Computed values

r2SCAN+rVV10 run on Ho1 P1 S3 Se1 (P-1, triclinic) finished: d_NN(P–S) = 2.06 Å, d_NN(P–Se) = 2.15 Å, d_NN(Ho–S) = 2.78 Å
DFT-r2SCAN run on Al5 Zn1 (P4/mmm, tetragonal) finished: wavelength of the reflectance dip = 690 nm, minimum reflectance of the dip = 77 %
r2SCAN+D3(BJ)-ATM run on As1 Ga3 S3 Sb2 Zn3 (Cm, monoclinic) finished: E_f = -0.56 eV/atom
DFT-r2SCAN run on ilmenite CdTiO3 finished: specific heat at constant volume at 298 K = 0.466 J/g·K
DFT-r2SCAN run on F6 Hg1 K4 (R-3c, rhombohedral) finished: convex hull distance ΔE_hull = 11 meV per atom, E_coh per atom = 3.42 eV/atom, theoretical density = 3.97 g/cm^3, ΔH_f (incl. SOC) = -2.582 eV/atom
PBEsol+U run on Al1 F6 Ni1 Tl1 (P312, trigonal) finished: net spin moment = 0.22 Bohr magnetons per atom
DFT-r2SCAN run on Sr4Ir6O19 (I23) finished: bulk modulus divided by modulus of rigidity = 3.01, longitudinal elastic wave velocity (v_l) = 4.62 km s⁻¹, transverse elastic wave velocity v_t = 2.22 km s⁻¹, average sound velocity = 2.49 km s⁻¹, Debye temp. = 310 K, minimum lattice thermal conductivity κ_min = 0.88 W/(m K)
DFT-HSE06 run on Ba1 O7 Si2 Zn2 (Cmcm, orthorhombic), Ni atom occupying a Zn lattice site finished: trap level E_t − E_v (+/0) = 1.00 eV, trap depth E_c − E_t (+/0) = 4.27 eV, trap level E_t − E_v (0/-) = 4.81 eV, trap depth E_c − E_t (0/-) = 0.46 eV